{"formula": "ScZr2Al", "sg": "P4/mmm, tetragonal", "xc": "r2SCAN meta-GGA", "electrons per atom (filled shells, Sc 3d)": 1.8, "band centre from the Fermi level (filled shells, Sc 3d) [eV]": -1.30, "electrons per atom (filled shells, Zr 4d)": 3.2, "band centre from the Fermi level (filled shells, Zr 4d) [eV]": -1.41, "electrons per atom (filled shells, Al 3p)": 2.5, "band centre from the Fermi level (filled shells, Al 3p) [eV]": -2.16}
{"formula": "AgB2O4", "sg": "I-42d, tetragonal", "xc": "r2SCAN meta-GGA", "electrons per atom (filled shells, Ag 4d)": 9.4, "band centre from the valence band top (filled shells, Ag 4d) [eV]": -3.34, "electrons per atom (filled shells, B 2p)": 1.1, "band centre from the valence band top (filled shells, B 2p) [eV]": -6.66, "electrons per atom (filled shells, O 2p)": 4.9, "band centre from the valence band top (filled shells, O 2p) [eV]": -4.30}
{"formula": "SrPd2Ge", "sg": "Pmmn, orthorhombic", "xc": "r2SCAN meta-GGA", "electrons per atom (filled shells, Pd 4d)": 9.4, "band centre from the Fermi level (filled shells, Pd 4d) [eV]": -3.36, "electrons per atom (filled shells, Ge 4s)": 1.5, "band centre from the Fermi level (filled shells, Ge 4s) [eV]": -9.07, "electrons per atom (filled shells, Ge 4p)": 3.2, "band centre from the Fermi level (filled shells, Ge 4p) [eV]": -3.21}
{"formula": "ZnGa12Al6", "sg": "R-3, rhombohedral", "xc": "r2SCAN meta-GGA", "electrons per atom (filled shells, Zn 3d)": 9.9, "band centre from the Fermi level (filled shells, Zn 3d) [eV]": -8.08, "electrons per atom (filled shells, Ga 4s)": 1.2, "band centre from the Fermi level (filled shells, Ga 4s) [eV]": -5.59, "electrons per atom (filled shells, Ga 4p)": 1.9, "band centre from the Fermi level (filled shells, Ga 4p) [eV]": -4.19}
{"formula": "Cs3InO3", "sg": "P21/c, monoclinic", "xc": "r²SCAN+rVV10", "electrons per atom (filled shells, Cs 5p)": 5.9, "band centre from the valence band top (filled shells, Cs 5p) [eV]": -7.67, "electrons per atom (filled shells, In 5s)": 0.7, "band centre from the valence band top (filled shells, In 5s) [eV]": -4.30, "electrons per atom (filled shells, In 5p)": 0.9, "band centre from the valence band top (filled shells, In 5p) [eV]": -1.95}
{"formula": "Ti4GaC2P", "sg": "P-6m2, hexagonal", "xc": "r2SCAN meta-GGA", "electrons per atom (filled shells, Ti 3d)": 2.8, "band centre from the Fermi level (filled shells, Ti 3d) [eV]": -2.45, "electrons per atom (filled shells, Ga 4s)": 1.3, "band centre from the Fermi level (filled shells, Ga 4s) [eV]": -5.80, "electrons per atom (filled shells, Ga 4p)": 2.3, "band centre from the Fermi level (filled shells, Ga 4p) [eV]": -2.32}
{"formula": "Sr3RhZn", "sg": "Pmmn", "xc": "r2SCAN meta-GGA", "electrons per atom (filled shells, Rh 4d)": 9.1, "band centre from the Fermi level (filled shells, Rh 4d) [eV]": -1.80, "electrons per atom (filled shells, Zn 3d)": 10, "band centre from the Fermi level (filled shells, Zn 3d) [eV]": -7.34}
{"formula": "Ba2SbO5", "sg": "Pnma, orthorhombic", "xc": "r2SCAN meta-GGA", "electrons per atom (filled shells, O 2p)": 5.1, "band centre from the Fermi level (filled shells, O 2p) [eV]": -1.68}
{"formula": "FrNbTe3", "sg": "P63mc, hexagonal", "xc": "r²SCAN+rVV10", "electrons per atom (filled shells, Nb 4d)": 4.1, "band centre from the Fermi level (filled shells, Nb 4d) [eV]": -3.06, "electrons per atom (filled shells, Te 5s)": 1.8, "band centre from the Fermi level (filled shells, Te 5s) [eV]": -11.03, "electrons per atom (filled shells, Te 5p)": 4.4, "band centre from the Fermi level (filled shells, Te 5p) [eV]": -2.47}
{"formula": "PuHBrCl", "sg": "R3m, rhombohedral", "xc": "r²SCAN+rVV10", "electrons per atom (filled shells, Pu 6d)": 2.0, "electrons per atom (filled shells, Pu 5f)": 5.3, "band centre from the valence band top (filled shells, Pu 5f) [eV]": -0.93, "electrons per atom (filled shells, H 1s)": 1.0, "band centre from the valence band top (filled shells, H 1s) [eV]": -3.61, "electrons per atom (filled shells, Br 4p)": 5.2}
{"formula": "CaGaSn2", "sg": "P4/mmm, tetragonal", "xc": "r2SCAN meta-GGA", "electrons per atom (filled shells, Sn 5p)": 2.7, "band centre from the Fermi level (filled shells, Sn 5p) [eV]": -2.81}
{"formula": "C6H8KNO4", "sg": "C2/c, monoclinic", "xc": "r²SCAN+rVV10", "electrons per atom (filled shells, N 2p)": 2.0, "band centre from the valence band top (filled shells, N 2p) [eV]": -7.29, "electrons per atom (filled shells, H 1s)": 0.7, "band centre from the valence band top (filled shells, H 1s) [eV]": -5.12}
{"formula": "HfAu4Al3", "sg": "R-3m, rhombohedral", "xc": "r2SCAN meta-GGA", "electrons per atom (filled shells, Hf 5d)": 3.2, "band centre from the Fermi level (filled shells, Hf 5d) [eV]": -2.83, "electrons per atom (filled shells, Au 5d)": 9.6, "band centre from the Fermi level (filled shells, Au 5d) [eV]": -5.83, "electrons per atom (filled shells, Al 3p)": 2.4, "band centre from the Fermi level (filled shells, Al 3p) [eV]": -4.57}
{"formula": "Sr2PtIn", "sg": "Amm2, orthorhombic", "xc": "r2SCAN meta-GGA", "electrons per atom (filled shells, Pt 5d)": 9.4, "band centre from the Fermi level (filled shells, Pt 5d) [eV]": -2.77, "electrons per atom (filled shells, In 5s)": 1.6, "band centre from the Fermi level (filled shells, In 5s) [eV]": -5.58, "electrons per atom (filled shells, In 5p)": 2.8, "band centre from the Fermi level (filled shells, In 5p) [eV]": -1.84}
{"formula": "NbRuIrZn", "sg": "F-43m, cubic", "xc": "r2SCAN meta-GGA", "electrons per atom (filled shells, Nb 4d)": 4.1, "band centre from the Fermi level (filled shells, Nb 4d) [eV]": -3.98, "electrons per atom (filled shells, Ru 4d)": 7.5, "band centre from the Fermi level (filled shells, Ru 4d) [eV]": -3.01, "electrons per atom (filled shells, Ir 5d)": 8.0, "band centre from the Fermi level (filled shells, Ir 5d) [eV]": -3.88}
{"formula": "Y2RuGa3", "sg": "R-3m, rhombohedral", "xc": "r2SCAN meta-GGA", "electrons per atom (filled shells, Ga 4p)": 2.3, "band centre from the Fermi level (filled shells, Ga 4p) [eV]": -3.15}
{"formula": "Zr2Ir2Ga", "sg": "Immm, orthorhombic", "xc": "r2SCAN meta-GGA", "electrons per atom (filled shells, Zr 4d)": 2.9, "band centre from the Fermi level (filled shells, Zr 4d) [eV]": -2.62, "electrons per atom (filled shells, Ir 5d)": 8.0, "band centre from the Fermi level (filled shells, Ir 5d) [eV]": -3.23, "electrons per atom (filled shells, Ga 4s)": 1.2, "band centre from the Fermi level (filled shells, Ga 4s) [eV]": -7.44}
{"formula": "Np3O7F", "sg": "Cmmm, orthorhombic", "xc": "r²SCAN+U", "electrons per atom (filled shells, F 2p)": 5.5, "band centre from the valence band top (filled shells, F 2p) [eV]": -4.43}
{"formula": "BaPdIn2Si", "sg": "I4mm", "xc": "r2SCAN meta-GGA", "electrons per atom (filled shells, Ba 5p)": 5.9, "band centre from the Fermi level (filled shells, Ba 5p) [eV]": -13.47, "electrons per atom (filled shells, Pd 4d)": 9.4, "band centre from the Fermi level (filled shells, Pd 4d) [eV]": -3.15, "electrons per atom (filled shells, In 5s)": 1.2, "band centre from the Fermi level (filled shells, In 5s) [eV]": -5.38}
{"formula": "Zr4BiAs2P", "sg": "P-6m2, hexagonal", "xc": "r2SCAN meta-GGA", "electrons per atom (filled shells, As 4s)": 1.5, "band centre from the Fermi level (filled shells, As 4s) [eV]": -12.04, "electrons per atom (filled shells, As 4p)": 3.7, "band centre from the Fermi level (filled shells, As 4p) [eV]": -4.12, "electrons per atom (filled shells, P 3p)": 3.9, "band centre from the Fermi level (filled shells, P 3p) [eV]": -3.46}
{"formula": "Pd3Zn2Al", "sg": "P-3m1, trigonal", "xc": "r2SCAN meta-GGA", "electrons per atom (filled shells, Pd 4d)": 9.5, "band centre from the Fermi level (filled shells, Pd 4d) [eV]": -3.62, "electrons per atom (filled shells, Zn 3d)": 10, "band centre from the Fermi level (filled shells, Zn 3d) [eV]": -7.62, "electrons per atom (filled shells, Al 3p)": 2.5, "band centre from the Fermi level (filled shells, Al 3p) [eV]": -3.96}
{"formula": "TlSc(SeO4)2", "sg": "C2/m, monoclinic", "xc": "r2SCAN meta-GGA", "electrons per atom (filled shells, Se 4p)": 1.4, "band centre from the valence band top (filled shells, Se 4p) [eV]": -5.48, "electrons per atom (filled shells, O 2p)": 4.9, "band centre from the valence band top (filled shells, O 2p) [eV]": -2.30}
{"formula": "Cd4CrPaO8", "sg": "R3m, rhombohedral", "xc": "r²SCAN+U", "electrons per atom (filled shells, Pa 5f)": 1.4, "band centre from the valence band top (filled shells, Pa 5f) [eV]": -3.24, "electrons per atom (filled shells, O 2p)": 5.0, "band centre from the valence band top (filled shells, O 2p) [eV]": -2.78}
{"formula": "SrMg11Ni", "sg": "C2/m, monoclinic", "xc": "r2SCAN meta-GGA", "electrons per atom (filled shells, Ni 3d)": 9.1, "band centre from the Fermi level (filled shells, Ni 3d) [eV]": -1.31}